Computed values

Calculations on monoclinic Pt$_2$TaTe$_8$Zr in No. 10 with PBEsol yield a unit cell volume (12 atoms) of 320.6 Å³.

With r2SCAN, we obtain for monoclinic Al$_2$O$_7$Si$_2$ in No. 12 a unit cell volume of 214.7 Å³, a number of formula units Z of 2 and a volume per atom of 9.759 Å³.

With PET-OMat-S (machine-learned potential), we obtain for tetragonal Bi$_2$Cs$_2$La$_2$S in No. 139 a unit cell volume of 624.9 Å³ and a number of atoms in the cell of 14.

Calculations on vacancy-ordered double perovskite cesium chloroplatinate with CHGNet 0.3.0 (machine-learned potential) yield a unit cell volume of 1142 Å³ and a number of atoms in the cell of 36.

Calculations on A15 Mo3Ge in Pm-3n with PBEsol yield a unit cell volume of 118.2 Å³ and a number of formula units Z of 2.

Calculations on zincblende Si$_{0.5}$Ge$_{0.5}$ with GFN1-xTB (tight binding) yield a unit cell volume of 185.2 Å³, a number of atoms in the cell of 8 and a volume per atom of 23.15 Å³.

With PBEsol, we obtain for fcc iron (remark: not the ground state; doubtful) a unit cell volume of 39.37 Å³ and a number of atoms in the cell of 4.

Calculations on tetragonal Ga$_2$ScZr$_3$ in No. 115 with PBEsol yield a unit cell volume of 119.7 Å³ and a number of atoms in the cell of 6.

With MACE-MPA-0 (machine-learned potential), we obtain for LaNiSn2Ge in I4mm a unit cell volume of 226.1 Å³ and a number of formula units Z of 2.

Calculations on trigonal sulfur in No. 154 with LDA (remark: doubtful: it relaxed to a cell whose proportions differ from the given one's by over 8%) yield a unit cell volume of 62.21 Å³, a number of atoms in the cell of 3 and a volume per atom of 20.74 Å³.

With SOGGA, we obtain for rhombohedral O$_9$Sr$_3$W$_2$ in No. 166 a unit cell volume (hexagonal axes) of 530.9 Å³ and a number of atoms in the cell of 42.

With PBEsol, at 300 K with vibrations, on the crystal relaxed again in that, we obtain for diaspore (AlO(OH)) in Pnma a unit cell volume (Z = 4) of 118.1 Å³ and a volume per atom of 7.380 Å³.

With r2SCAN, we obtain for monoclinic Al$_2$MgO$_6$Si in No. 14 a unit cell volume of 386.8 Å³ and a number of atoms in the cell of 40.

With r2SCAN+D4, we obtain for cubic potassium in No. 229 a unit cell volume (2 atoms) of 150.8 Å³ and a volume per atom of 75.41 Å³.

Calculations on trigonal calcium nitride chloride in No. 164 with PBE yield a unit cell volume (4 atoms) of 78.36 Å³.

With r2SCAN+U, we obtain for monoclinic Cu$_2$O$_{11}$Ta$_4$ in No. 15 a unit cell volume of 834.4 Å³ and a number of atoms in the cell of 68.

Calculations on tetragonal As$_2$Mg$_2$Sr in No. 139 with HSE06 yield a unit cell volume of 243.2 Å³ and a number of formula units Z of 2.

Calculations on tetragonal As$_2$Pd$_7$Sb in No. 139 with r2SCAN yield a unit cell volume of 331.2 Å³ and a number of formula units Z of 2.

With PET-OMAD-S (machine-learned potential), we obtain for trigonal SeSn$_3$Te$_2$ in No. 164 a unit cell volume (6 atoms) of 176.0 Å³.

Calculations on cubic Br$_6$Cs$_2$Po in No. 225 with r2SCAN+rVV10 yield a unit cell volume of 1314 Å³ and a number of formula units Z of 4.

With PBEsol, we obtain for orthorhombic FeO$_2$Sr in No. 63 (remark: doubtful) a unit cell volume (16 atoms) of 222.0 Å³ and a volume per atom of 13.87 Å³.

Calculations on monoclinic Br$_6$K$_2$Ru in No. 12 with r2SCAN+rVV10 yield a unit cell volume (18 atoms) of 528.3 Å³.

With r2SCAN, we obtain for B2 AlSc in No. 221 a unit cell volume of 38.24 Å³ and a number of formula units Z of 1.

Calculations on tetragonal AlCoGe in No. 129 with OFR2 yield a unit cell volume (Z = 2) of 83.33 Å³.